DFT results

1. CoTe$_{2}$, 2D slab, bilayer, 0° twist, Te atop Te: PW91 electronic DOS in a window of about ±0.2 eV centered on the Fermi energy 0.627 states/eV per atom